First-principles data

La12Ni6Pb (Im-3, No. 204) | r2SCAN, harmonic | ratio of the lowest phonon gap's upper edge to its lower (1 if there is no gap) by r2SCAN: 1 | zero-point energy by r2SCAN: 14.5 meV per atom | vibrational entropy at 298 K by r2SCAN: 998 J/(mol K)
KLi6ZrO6 (R-3m, No. 166) | r2SCAN | energy above hull: 50 meV/atom | cohesive energy: 4.62 eV/atom | states at Fermi level: 0.43 per eV per atom | unenhanced Sommerfeld coefficient: 14.3 mJ/(mol K²) | density: 3.05 g/cm³
YPd5Ag2 (I4/mmm, No. 139) | r2SCAN | energy above hull: 8 meV/atom | cohesive energy: 4.27 eV/atom | states at Fermi level: 0.33 per eV per atom | unenhanced Sommerfeld coefficient: 6.24 mJ/(mol K²) | density: 10.43 g/cm³
ZrTiPd2 (P4/mmm, No. 123), -1.5% biaxial strain in the (001) plane | PBEsol+DMFT | electronic heat capacity coefficient γ: 9.968 mJ/(mol K²)
Y2CoNiSe6 (R-3, No. 148) | PBEsol+DMFT | electronic heat capacity coefficient γ: 21.15 mJ/(mol K²)
Tb2Cu(SO4)2(OH)4 (P21/c, No. 14) | r2SCAN | isochoric heat capacity (50 K): 57 J/(mol K) | isochoric heat capacity (100 K): 136 J/(mol K) | isochoric heat capacity (200 K): 248 J/(mol K) | isochoric heat capacity (298 K): 321 J/(mol K) | isochoric heat capacity (600 K): 424 J/(mol K) | isochoric heat capacity (1000 K): 468 J/(mol K)
CaNiRuP2 (I-4m2, No. 119) | r2SCAN | energy above hull: 86 meV/atom | cohesive energy: 4.85 eV/atom | states at Fermi level: 0.32 per eV per atom | unenhanced Sommerfeld coefficient: 3.80 mJ/(mol K²) | density: 5.79 g/cm³
Pd3Ag (Pmm2, No. 25) | PBEsol+DMFT | electronic heat capacity coefficient γ: 12.676 mJ/(mol K²)
Pt2NiAl3 (P4/mmm, No. 123) | PBEsol+DMFT | electronic heat capacity coefficient γ: 4.968 mJ/(mol K²)
alpha-Sr2VO4 (I4/mmm), +2.4% biaxial strain in the (100) plane | PBEsol+DMFT | electronic heat capacity coefficient γ: 31.171 mJ/(mol K²)
MgScPtAu (F-43m, No. 216) | PBEsol | lowest optical phonon at the zone centre (negative if imaginary): 69.77 cm⁻¹ | mean linear thermal expansion coefficient at 300 K: 13.79 10⁻⁶/K | mean Grüneisen parameter at 300 K: 2.229 | heat capacity at constant pressure at 300 K: 98.40 J/(mol K) | entropy at 298.15 K: 158.76 J/(mol K)
NbMoAl6 (C2/m) | PBEsol+DMFT | electronic heat capacity coefficient γ: 17.856 mJ/(mol K²)
LaNi4B4 (P42/n, No. 86) | r2SCAN | energy above hull: 80 meV/atom | cohesive energy: 5.66 eV/atom | states at Fermi level: 0.33 per eV per atom | unenhanced Sommerfeld coefficient: 6.93 mJ/(mol K²) | density: 7.05 g/cm³
Ni3Ag2In (C2, No. 5) | PBEsol+DMFT | electronic heat capacity coefficient γ: 18.390 mJ/(mol K²)
ZrIrAl (Pnma) | r2SCAN | energy above hull: 0.0 meV/atom | cohesive energy: 6.49 eV/atom | states at Fermi level: 0.52 per eV per atom | unenhanced Sommerfeld coefficient: 3.72 mJ/(mol K²) | density: 9.91 g/cm³ | formation energy with spin-orbit coupling: -1.022 eV/atom
Hf2CrZn (P4/mmm, No. 123) | PBEsol+DMFT | electronic heat capacity coefficient γ: 11.236 mJ/(mol K²)